{"formula": "CrPd₂Au₆", "sg": "C2/m, monoclinic", "xc": "DFT-PBEsol", "remark": "not the ground state", "net magnetic moment [μB/formula unit]": 3.82}